1. Cs2Li4Br5Cl (space group I-42m): LDA cell volume V 638.1 Å³, number of atoms in the cell 24
2. Ti₂HfCN₂ (space group I4/mmm, tetragonal): PBEsol unit-cell volume 124.4 Å³, number of formula units Z 2, volume per atom 10.36 Å³
3. Ba6Ca7 (space group C2/m): PBEsol conventional cell volume (Z = 2) 1254 Å³
4. BS (space group P3̄m1, trigonal): PBEsol+D3(BJ) cell volume (Z = 2) 52.10 Å³
5. Rb₂PdF₆ (space group Fm3̄m, cubic): SevenNet-l3i5+D3(BJ) (machine-learned potential) unit cell volume 634.5 Å³, number of atoms in the cell 36
6. La₄Ni₃PtO₁₀ (space group P1̄, triclinic): HSE06 cell volume 236.4 Å³, number of atoms in the cell 18
7. Ti2NiAl3 (space group R-3m): PET-OMat-S (machine-learned potential) unit cell volume (hexagonal axes) 269.4 Å³, number of formula units Z 3, volume per atom 14.97 Å³
8. TlAg₂PS₄ (space group I4̄2m, tetragonal): r2SCANh cell volume (Z = 2) 364.8 Å³
9. TaW3 (space group Fm-3m): r²SCAN cell volume 261.0 Å³, number of atoms in the cell 16
10. Pt4NiAl5 (space group Cmmm): r²SCAN unit cell volume (Z = 2) 278.5 Å³, volume per atom 13.93 Å³
11. Cu₄As (space group I4/m, tetragonal): PET-OMAD-S (machine-learned potential) unit cell volume (10 atoms) 123.5 Å³
12. NaCo₂F₈ (space group P1̄, triclinic): r2SCAN+U unit cell volume (11 atoms) 144.1 Å³, volume per atom 13.10 Å³
13. GaAl2 (space group I4/mmm): PBE+rVV10L volume of the unit cell (6 atoms) 101.2 Å³
14. Ag2AlSn3Ge3 (space group P63/mmc): r²SCAN conventional cell volume (Z = 2) 408.8 Å³, volume per atom 22.71 Å³
15. As₄Al₂NSb₅ (space group Pm, monoclinic): MACE-MPA-0 (machine-learned potential) (remark: doubtful: it relaxed to a cell whose proportions differ from the given one's by over 8%) unit cell volume 326.9 Å³, number of formula units Z 1
16. Rb₂SnF₄ (space group Pnma, orthorhombic): r²SCAN cell volume (28 atoms) 564.5 Å³
17. Sb₂AlAs₃ (space group I4̄m2, tetragonal): LAK volume of the conventional unit cell 361.6 Å³, number of atoms in the cell 12
18. FeTi₂S₄ (space group Fd3̄m, cubic): r²SCAN cell volume 1030 Å³, number of atoms in the cell 56
19. LaRh4Bi12 (space group Im-3): r2SCAN+rVV10 cell volume V (Z = 2) 923.1 Å³, volume per atom 27.15 Å³
20. CsMg3ZnNAs2 (space group Pmm2): PBEsol volume of the unit cell (Z = 1) 173.8 Å³, volume per atom 21.73 Å³
21. KAg₂PS₄ (space group I4̄2m, tetragonal): r²SCAN unit cell volume 362.7 Å³, number of atoms in the cell 16
22. Ge₅Si₁₁ (space group P1, triclinic): r²SCAN unit cell volume 668.5 Å³, number of formula units Z 2, volume per atom 20.89 Å³
23. MoSeTe (space group P6₃mc, hexagonal): LDA cell volume (6 atoms) 129.6 Å³, volume per atom 21.60 Å³
24. MgPt₃Ga₃ (space group R3m, rhombohedral): r²SCAN unit cell volume (hexagonal axes) 337.3 Å³, number of formula units Z 3
25. Sb₄GaNAs₄ (space group I4̄, tetragonal): rev-vdW-DF2 cell volume (Z = 2) 505.7 Å³
26. SrNiCuAs₂ (space group I4̄m2, tetragonal): r²SCAN unit cell volume (Z = 2) 184.0 Å³
27. Hg4SiGe3 (space group R3m): r²SCAN cell volume (hexagonal axes) 634.1 Å³, number of formula units Z 3
28. GaSbAs₂ (space group R3m, rhombohedral): PBE unit-cell volume (hexagonal axes, Z = 3) 339.7 Å³, volume per atom 28.31 Å³
29. antifluorite Mg2Ge (space group Fm-3m): r²SCAN volume of the unit cell 257.8 Å³, number of atoms in the cell 12, volume per atom 21.48 Å³
30. Sc₄In₃S (space group Cmmm, orthorhombic): r²SCAN volume of the unit cell (Z = 2) 372.0 Å³
31. MgCuZn₂ (space group Cmmm, orthorhombic): BEEF-vdW unit cell volume (Z = 2) 125.1 Å³
32. GeSi3O8 (space group P321): PBEsol cell volume V 391.7 Å³, number of formula units Z 2